* Sn<sub>3</sub>Cu<sub>2</sub>In intermetallic [P-6m2]: r2SCAN+SOC volume of the unit cell 130.0 Å³, number of atoms in the cell 6, volume per atom 21.67 Å³
* Ni<sub>3</sub>CuAl<sub>6</sub> intermetallic [P3m1]: r2SCAN volume of the unit cell 137.1 Å³, number of atoms in the cell 10
* δ′-NbN [P6<sub>3</sub>/mmc]: r2SCAN volume of the unit cell 42.62 Å³, number of atoms in the cell 4
* C<sub>17</sub>H<sub>17</sub>N<sub>3</sub>O<sub>2</sub> [P-1]: r2SCAN+rVV10 volume of the unit cell 695.8 Å³, number of atoms in the cell 78
* Sn4Ge9Si3 [Cm]: GFN1-xTB (tight binding) volume of the unit cell 814.7 Å³, number of formula units Z 2
* AcAlF<sub>6</sub> (actinium aluminum fluoride) [R-3]: r2SCAN volume of the unit cell (hexagonal axes) 290.6 Å³, number of formula units Z 3
* ordered SnS<sub>1.5</sub>Se<sub>0.5</sub> [Cm]: r2SCAN+D3(BJ)-ATM volume of the unit cell (12 atoms) 289.4 Å³
* AlLuB<sub>2</sub>O<sub>6</sub> [R-3]: HSE06 volume of the unit cell (hexagonal axes, Z = 3) 286.3 Å³